According to PBEsol, L10 CoNi has a net magnetic moment of 1.13 μB/atom. Experimentally, CoNi (Fm-3m) has a saturation moment per atom of 1.2 μB (extrapolated to 0 K and infinite field, magnetic induction).
At the PBEsol level, the (100) facet of tetragonal FeNi5Ga2 (I4/mmm) (9.2 Å thick film) shows a net magnetic moment of 0.53 μB/atom.
At the r2SCAN level, tetragonal Mn7AuN2 (P4/mmm) shows a net magnetic moment of 1.69 μB/atom.
At the r2SCAN level, triclinic Ba13Au2 (P-1) shows a net magnetic moment of 0.01 μB/atom.
According to r²SCAN+rVV10, chalcopyrite-type CuPN2 has a net magnetic moment of 0.00 μB/atom.
At the r2SCAN level, tetragonal ordered ZnTe0.5Se0.5 (P-4m2) shows a net magnetic moment of 0.00 μB/atom.
At the r²SCAN+U level, triclinic SrMnO2(SO4) (P-1) (remark: the magnetic order is undecided) shows a net magnetic moment of 0.17 μB/atom.
At the r2SCAN level, MnIr3 (I4/mmm) shows a net magnetic moment of 0.00 μB/atom.
At the r²SCAN+rVV10 level, tetragonal Cu2MgSnTe4 (I-42m) shows a net magnetic moment of 0.00 μB/atom.
According to r²SCAN+rVV10, monoclinic SrC3 (Pm) has a net magnetic moment of 0.00 μB/atom.
At the r²SCAN+rVV10 level, monoclinic Tl6HgMoP8O16F16 (C2/m) (remark: the magnetic order is undecided) shows a net magnetic moment of 0.08 μB/atom.
According to r2SCAN, tetragonal ThPuH5 (P4/mmm) has a net magnetic moment of 0.00 μB/atom.